DFT results

CrTi3C2N2 (P4mm), neutral Cr vacancy, 32-atom cell
functional: r²SCAN
near-Fermi-level density of states (DOS, window half-width ≈ 0.4 eV): 0.185 states/eV per atom
spin polarization around the Fermi energy: -18.93 %
total spin magnetic moment of the cell: 2.575 Bohr magnetons
maximum spin magnetic moment on a single atom: 2.259 Bohr magnetons

Ni5CuGa6 (Cmmm)
functional: r²SCAN
reflectance dip wavelength: 710 nm
reflectance R(λ_dip): 38 %

CaMg3Ga2 (Immm)
functional: r²SCAN
ratio of absorption cross-section to particle volume for a small sphere suspended in water at wavelengths of 400 to 700 nm: 12 μm²/μm³
ratio of absorption cross-section to particle volume for a small sphere suspended in water at wavelengths of 700 to 1350 nm: 4.1 μm²/μm³

monoclinic Sr4Bi2O9 (P2_1/c)
functional: r²SCAN
energy above the hull (EAH): 0.0 meV per atom
cohesive energy: 4.69 eV per atom
density ρ: 6.55 g cm⁻³
formation energy E_f calculated with spin–orbit coupling (SOC): -2.145 eV per atom